DFT results

## HfTiC2 (P4/mmm)
PET-OMAD-S (machine-learned potential) results
lowest zone-centre optic mode frequency (negative when imaginary): 207.8 1/cm
direction-averaged CLTE at 300 K: 7.125 ppm/K
linear thermal expansivity normal to the c-axis at 300 K: 7.058 ppm/K
CTE ∥ c at 300 K: 7.259 ppm/K
mode-averaged Grüneisen parameter at T = 300 K: 1.922
molar heat capacity at constant pressure and 300 K: 75.20 J/(mol K)

## AlP (P4₂/mnm)
r2SCAN meta-GGA results
lowest zone-centre optic mode frequency (negative when imaginary): 53.47 1/cm
direction-averaged CLTE at 300 K: 2.697 ppm/K
molar heat capacity at constant pressure and 300 K: 41.18 J/(mol K)
S(298.15 K): 41.66 J/(mol K)
observed: AlP (zinc blende, F-43m): linear thermal expansion coefficient 4.5 10⁻⁶/K; AlP (zincblende, F-43m): heat capacity 42.2 J/(mol K), standard entropy 47.3 J/(mol K) (298.15 K)

## InGaPAs (P3m1)
PET-OMAD-S (machine-learned potential) results
lowest zone-centre optic mode frequency (negative when imaginary): 48.12 1/cm
direction-averaged CLTE at 300 K: 5.077 ppm/K
linear thermal expansivity normal to the c-axis at 300 K: 9.806 ppm/K
CTE ∥ c at 300 K: -4.380 ppm/K
mode-averaged Grüneisen parameter at T = 300 K: 0.598
molar heat capacity at constant pressure and 300 K: 92.16 J/(mol K)

## Nb₂CrCu (Fm3̄m)
DFT (PBEsol) results
lowest zone-centre optic mode frequency (negative when imaginary): 176.3 1/cm
direction-averaged CLTE at 300 K: 7.556 ppm/K
mode-averaged Grüneisen parameter at T = 300 K: 1.683
molar heat capacity at constant pressure and 300 K: 97.36 J/(mol K)
S(298.15 K): 133.48 J/(mol K)

## Mg₃PCl₃ (Pm3̄m)
DFT (PBEsol) results
lowest zone-centre optic mode frequency (negative when imaginary): 89.13 1/cm
average high-frequency dielectric constant: 4.573
direction-averaged CLTE at 300 K: 17.69 ppm/K
mode-averaged Grüneisen parameter at T = 300 K: 1.569
molar heat capacity at constant pressure and 300 K: 165.76 J/(mol K)
S(298.15 K): 218.54 J/(mol K)

## LiCu₂Si (Fm3̄m)
PET-OMAD-S (machine-learned potential) results
lowest zone-centre optic mode frequency (negative when imaginary): 130.9 1/cm
direction-averaged CLTE at 300 K: 19.83 ppm/K
mode-averaged Grüneisen parameter at T = 300 K: 2.036
molar heat capacity at constant pressure and 300 K: 90.52 J/(mol K)
S(298.15 K): 111.12 J/(mol K)

## MoNi₂Al (P4/mmm)
PET-OMAD-S (machine-learned potential) results
lowest zone-centre optic mode frequency (negative when imaginary): 154.3 1/cm
direction-averaged CLTE at 300 K: 10.72 ppm/K
mode-averaged Grüneisen parameter at T = 300 K: 2.123
molar heat capacity at constant pressure and 300 K: 92.48 J/(mol K)
S(298.15 K): 109.92 J/(mol K)

## RhIn₂ (Fm3̄m)
DFT (PBEsol) results
lowest zone-centre optic mode frequency (negative when imaginary): 145.2 1/cm
direction-averaged CLTE at 300 K: 11.05 ppm/K
mode-averaged Grüneisen parameter at T = 300 K: 1.835
molar heat capacity at constant pressure and 300 K: 74.82 J/(mol K)
S(298.15 K): 121.20 J/(mol K)